Pd5Te8Se2 [Cm]
functional: r2SCAN+rVV10
sliding barrier ΔE_slide: 14.40 meV Å⁻²
energy barrier for interlayer sliding at the more resistant gap if two exist: 14.40 meV Å⁻²